{"formula": "glassy Si0.58Mg0.34Ca0.08OxNy (N/(N+O) = 0.24)", "xc": "r2SCAN+rVV10", "remark": "a learned potential made the glass", "average Ca Born effective charge Z* [e]": 2.38, "average Mg Born effective charge Z* [e]": 2.04, "average N Born effective charge Z* [e]": -2.13, "average O Born effective charge Z* [e]": -1.80, "average Si Born effective charge Z* [e]": 3.05}
{"formula": "ZrScO3", "sg": "R32, rhombohedral", "xc": "DFT-r2SCAN", "shear modulus [GPa]": 59, "Young's modulus [GPa]": 161}
{"formula": "LaY2Sn", "sg": "P4/mmm", "xc": "DFT-r2SCAN", "first-neighbor distance r(La–Y) [angstrom]": 3.46, "first-neighbor distance r(Y–Sn) [angstrom]": 3.46}
{"formula": "AgMnZr2", "sg": "P4/mmm, tetragonal", "xc": "DFT-r2SCAN", "Zr 4d orbital occupancy per atom": 3.2, "occupied Zr 4d band centre relative to E_F [eV]": -1.72, "Mn 3d orbital occupancy per atom": 5.6, "occupied Mn 3d band centre relative to E_F [eV]": -2.76, "Ag 4d orbital occupancy per atom": 9.7, "occupied Ag 4d band centre relative to E_F [eV]": -5.26}
{"formula": "CuPdBaSb2", "sg": "P4/nmm, tetragonal", "xc": "DFT-r2SCAN", "ω_p [eV]": 3.88, "rms Fermi velocity ⟨v_F²⟩^(1/2) [×10⁵ m/s]": 5.87, "bulk resistivity × electron mean free path [×10⁻¹⁶ Ω m²]": 20.5, "smallest principal plasma frequency [eV]": 2.74, "ħω_p (max) [eV]": 4.34, "product of bulk resistivity and mean free path (ρ_0λ) along the optimal axis [×10⁻¹⁶ Ω m²]": 17.0}
{"formula": "HgZn5O6", "sg": "C2/m, monoclinic", "xc": "DFT-r2SCAN", "remark": "without LO-TO splitting", "maximum zone-center phonon frequency (no LO-TO splitting) [cm^-1]": 523}
{"formula": "ZnMg2Te3", "sg": "Cc, monoclinic", "case": "tellurium on the zinc site, growth conditions giving the lowest defect formation energy", "xc": "r2SCAN+rVV10 with HSE06 band edges", "formation energy at the VBM for charge state +2 [eV]": 0.69, "formation energy at the VBM for charge state +1 [eV]": 0.99, "formation energy at the VBM for charge state 0 [eV]": 1.79, "formation energy at the VBM for charge state -1 [eV]": 3.52, "formation energy at the VBM for charge state -2 [eV]": 5.33}
{"formula": "Ir5TiMg2B2", "sg": "P4/mbm, tetragonal", "xc": "r2SCAN + spin-orbit coupling", "remark": "The undoped crystal's own electrons and holes change the coefficient by 10 μV/K or more up to 10²¹ per cm³ at 300 K, up to 10²¹ at 600 K and up to 10²¹ at 900 K, and the second set's often at heavier doping and lower temperature too. Those values hang on the overlap, and on giving electrons and holes the same relaxation time. r2SCAN can close a real gap", "Seebeck coefficient along a at zero doping and T = 300 K [uV/K]": 0, "Seebeck coefficient along a at zero doping and T = 600 K [uV/K]": 1, "Seebeck coefficient along a at zero doping and T = 900 K [uV/K]": 3, "c-axis Seebeck coefficient α_c (undoped, T = 300 K) [uV/K]": 10, "c-axis Seebeck coefficient α_c (undoped, T = 600 K) [uV/K]": 17, "c-axis Seebeck coefficient α_c (undoped, T = 900 K) [uV/K]": 26}
{"formula": "Ti2Al2GeO9", "sg": "C2/c, monoclinic", "xc": "Slack's formula on r2SCAN's elastic constants", "κ_lat at 300 K from Slack's equation [W m⁻¹ K⁻¹]": 11.2}
{"formula": "Tl6Ge2O7", "sg": "P-3, trigonal", "xc": "DFT-r2SCAN", "computed bandgap [eV]": 1.84}
{"formula": "Sr4Al6O12S", "sg": "I-43m", "xc": "DFT-r2SCAN", "pressure derivative of the band gap [meV/GPa]": 58.3, "computed change in band gap per unit volumetric strain [eV]": -5.20, "computed a_V (lowest direct gap) [eV]": -5.21, "bulk modulus B [GPa]": 89.3}
{"formula": "MoIn2TeO8", "sg": "Cmmm, orthorhombic", "xc": "DFT-r2SCAN", "L* (CIELAB colour)": 54, "CIE a*": 14, "CIELAB yellow-blue coordinate b*": 17, "metric chroma C*_ab": 22}
{"formula": "Ag2LaBa", "sg": "P2_1/m, monoclinic", "xc": "DFT-r2SCAN", "magnitude of e²qQ/h at the La site [MHz]": 30.2, "maximum lanthanum nuclear quadrupole resonance (NQR) frequency [MHz]": 6.28}
{"formula": "RuBiSe", "sg": "P2_1/c, monoclinic", "xc": "DFT-r2SCAN", "root-mean-square displacement of Bi along one axis at 0 K [angstrom]": 0.029, "root-mean-square displacement of Ru along one axis at 0 K [angstrom]": 0.031, "root-mean-square displacement of Se along one axis at 0 K [angstrom]": 0.036}
{"formula": "CrTbTeO6", "sg": "P-31c, trigonal", "xc": "DFT-HSE06", "remark": "4f moments left out", "largest magnitude of the magnetisation integrated over one Cr-centred atomic sphere [μ_B]": 2.45}
{"formula": "Np2InK3S6", "sg": "C2/m, monoclinic", "xc": "r2SCAN+rVV10", "Np-projected spin moment magnitude from a calculation with spin-orbit coupling [μ_B]": 3.45, "net spin magnetic moment including spin–orbit interaction [μB per formula unit]": 7.74}
{"formula": "CrLuO2", "sg": "P2/c, monoclinic", "xc": "r2SCAN+U", "average Bader volume per Lu atom [Å³]": 11.8, "average Bader volume per Cr atom [Å³]": 20.1, "average Bader volume per O atom [Å³]": 14.1}
{"formula": "Ca6Si2Sb", "sg": "Immm", "xc": "DFT-r2SCAN", "electron population outside the atomic regions per formula unit": 1.24}
{"formula": "AlZn", "sg": "R-3m, rhombohedral", "xc": "DFT-r2SCAN", "formation energy [eV per atom]": 0.03}
{"formula": "MgTlF5", "sg": "C2/c, monoclinic", "xc": "DFT-r2SCAN", "formation energy [eV per atom]": -2.77}
{"formula": "Sm3NS3", "sg": "Pnma", "xc": "DFT-r2SCAN", "position of the strongest infrared absorption band [cm^-1]": 189, "IR intensity of the most intense mode [km/mol]": 1125, "infrared intensity sum [km/mol]": 5835, "highest polar LO phonon frequency [cm^-1]": 598}
{"formula": "Cd2OTe", "sg": "I-42d", "case": "-1.5% biaxial strain in the (001) plane", "xc": "DFT-r2SCAN", "unit-cell parameter a [angstrom]": 5.710, "lattice parameter c [angstrom]": 11.59, "density [g/cm^3]": 6.480, "mean NN distance [angstrom]": 2.370, "smallest first-neighbour distance of oxygen [angstrom]": 2.216, "distance from O to its farthest first-shell neighbor [angstrom]": 2.216}
{"formula": "CeBaI4", "sg": "C2/c, monoclinic", "xc": "DFT-HSE06", "largest magnitude of the magnetisation integrated over one Ce-centred atomic sphere [μ_B]": 1.05}
{"formula": "Hf4ZnC2Bi", "sg": "P-6m2, hexagonal", "xc": "DFT-r2SCAN", "EFG V_zz (Bi) [×10²¹ V/m²]": -50.2, "electric field gradient asymmetry η at the bismuth nucleus": 0.00, "magnitude of e²qQ/h at the Bi site [MHz]": 512, "maximum bismuth nuclear quadrupole resonance (NQR) frequency [MHz]": 85.3}
{"formula": "Zr2Nb4Ge3C3", "sg": "C2/c", "xc": "DFT-r2SCAN", "Ge 4p orbital occupancy per atom": 2.8, "occupied Ge 4p band centre relative to E_F [eV]": -3.19, "C 2p orbital occupancy per atom": 3.2, "occupied C 2p band centre relative to E_F [eV]": -4.28}
{"formula": "Sc6Ni2Ga", "sg": "Immm", "xc": "DFT-r2SCAN", "reflectance (λ = 450 nm) [%]": 48, "reflectance (λ = 550 nm) [%]": 54, "reflectance (λ = 633 nm) [%]": 55, "reflectance (λ = 650 nm) [%]": 56}
{"formula": "Bi2La6AsTe3", "sg": "C2/m, monoclinic", "xc": "r2SCAN+rVV10", "tellurium 5s density of states at the Fermi energy per eV per tellurium atom": 0.003, "tellurium 5p density of states at the Fermi energy per eV per tellurium atom": 0.061}
{"formula": "InAg2AsS4", "sg": "P1, triclinic", "xc": "r2SCAN shifted to the HSE06 gap", "refractive index at 589 nm for light polarized almost perpendicular to the bc plane": 3.10, "principal refractive index at 589 nm approximately along b*": 3.39, "n(589 nm) at 6° from c": 3.49}
{"formula": "NbTe3", "sg": "Cmcm", "xc": "r2SCAN+rVV10", "first-neighbor distance r(Nb–Te) [angstrom]": 2.85}
{"formula": "cobalt tetraphosphide (CoP4)", "sg": "P2_1/c, monoclinic", "xc": "DFT-r2SCAN", "mean net atomic charge of Co from Bader analysis [e]": 0.31, "mean net atomic charge of P from Bader analysis [e]": -0.08}
{"formula": "Gd3CCl3", "sg": "I4_132, cubic", "xc": "DFT-r2SCAN", "relative change in magnetic moment per unit volumetric strain, (dM/M)/(dV/V)": 0.09, "bulk modulus B [GPa]": 52.6}
{"formula": "GaAlAgS3Br", "sg": "Pm, monoclinic", "case": "2/2 superlattice", "xc": "DFT-HSE06", "orientationally averaged effective hole mass (harmonic average) [mₑ]": 0.949}